First-principles data

[PET-MAD-S 1.6 (machine-learned potential)] Hf4NbN4 (space group #87): shear modulus (Hill average) = 126.7 GPa, Young's modulus (Hill average) = 318.0 GPa, elastic constant C11 = 396.2 GPa, elastic constant C12 = 148.8 GPa, elastic constant C13 = 87.51 GPa, elastic constant C33 = 510.0 GPa
[PBEsol+DMFT] Mn3Rh (space group #221): largest lasting moment of a d shell in the paramagnet = 1.185 μB, largest instantaneous moment of a d shell = 2.383 μB, mass enhancement of the quasiparticles = 2.571
[HSE06] RbKPtP2 (space group #63): computed band gap = 1.2 eV
[r2SCAN+rVV10] AmS2I2 (space group P-1): computed band gap = 0.1 eV
[r²SCAN] KPtAgH6 (space group #149): electron density of states mass = 1.3 m_e, effective density of conduction states at 300 K = 3.7e+19 per cm³, distance to the next conduction band = 1.88 eV, hole mass = 0.71 m_e, hole density of states mass = 1.4 m_e, effective density of valence states at 300 K = 4e+19 per cm³
[r²SCAN] Pd2InSb (space group #14): states at Fermi level with spin-orbit coupling = 0.25 per eV per atom
[HSE06] Bi3AsTe3(010) (space group #11), 4.3-Å-thick slab: computed smallest direct gap = 0.857 eV
[r²SCAN] Co5NiIr6 (space group #71): mean Bader basin volume (Co) = 9.5 Å³, mean Bader basin volume (Ni) = 9.7 Å³, mean Bader basin volume (Ir) = 15.8 Å³
[r2SCAN+rVV10] Mn2Te2Se (space group #166): interband ε2 (0.5 eV) = 34, interband ε2 (0.75 eV) = 32, interband ε2 (1 eV) = 20, interband ε2 (1.25 eV) = 21, interband ε2 (1.5 eV) = 16, interband ε2 (2 eV) = 9.9
[TM] Rb6Bi2SC4O16 (space group #203): computed band gap = 0.0 eV
[r2SCAN+U+rVV10] TlCaTiBr6 (space group #15): band centre from the valence band top (filled shells, Br 4p) = -2.41 eV
[PBEsol+DMFT] Mo2Ir3Co3 (space group Pm), +1% uniaxial strain along [100]: largest lasting moment of a d shell in the paramagnet = 0.471 μB, largest instantaneous moment of a d shell = 1.769 μB, mass enhancement of the quasiparticles = 1.463